Simulation summary

Compound	Space group	Method	Result
Zr6BBi2	P-62m	r2SCAN	unit cell volume (9 atoms) 192.9 Å³; volume per atom 21.43 Å³
Co8SiGe	P4/m	PBEsol	unit cell volume 105.3 Å³; number of formula units Z 1